We ran r²SCAN with HSE06 band edges on In on the S site (In$_{S}$) in roquesite (InCuS$_{2}$) and found that its (0/+1) charge transition level above the VBM is 1.04 eV and its (0/+1) charge transition level below the CBM is 0.15 eV.
When MoHf$_{4}$CN$_{4}$ in I4mm is calculated with MS0, the E$_{f}$ is -1.30 eV/atom.
When C13H10BF2N3 in Cc is calculated with DFT-HSE06, the theoretical direct band gap is 2.38 eV and the theoretical energy gap including spin-orbit interaction is 2.35 eV.
We ran DFT-r2SCAN on MgSr$_{2}$TeO$_{6}$ in C2/m and found that its E$_{f}$ is -2.55 eV/atom.
When Ir$_{2}$Ti in Pnma is calculated with DFT-r2SCAN, the E$_{f}$ is -0.81 eV/atom.
We ran DFT-r2SCAN on AlCuNi$_{2}$ in Cmmm and found that its DOS(E$_{F}$) is 0.36 per eV per atom.
When Al$_{12}$Cu$_{6}$Ba in R-3m is calculated with DFT-r2SCAN, the DOS(E$_{F}$) is 0.27 per eV per atom.
When PdTiHf$_{4}$ in P4/mmm is calculated with DFT-r2SCAN, the DOS(E$_{F}$) (with SOC) is 1.09 per eV per atom.
When AuK$_{2}$Br$_{2}$Cl$_{2}$ in Cmmm (-1.5% (001) biaxial strain) is calculated with DFT-r2SCAN, the volume per atom is 30.9 Å3/atom.
We ran r²SCAN+U on PuAgRb$_{2}$Cl$_{6}$ in I4/m and found that its formation energy relative to the convex hull is 28 meV/atom and its crystal density is 4.01 g/cm3.
When VPdRb$_{2}$S$_{4}$ in Fddd is calculated with r²SCAN+rVV10, the volume per atom is 26.1 Å3/atom.
We ran DFT-r2SCAN on Zn$_{7}$Nb$_{6}$ in R-3m and found that its electrical resistivity at 300 K is 49.0 μΩ-cm.